Simulation summary

Al2GeS (I-42d), (102) surface, slab: large by the study of adsorption in HSE06 (starting from r2SCAN+rVV10's structures) => DFT-HSE06 adsorption energy of atomic hydrogen -0.39 eV
AgIn2AsTe2 (I-4m2), (001) surface by the study of adsorption in HSE06 (starting from r2SCAN+rVV10's structures) (remark: at this coverage) => DFT-HSE06 adsorption energy of atomic hydrogen 1.76 eV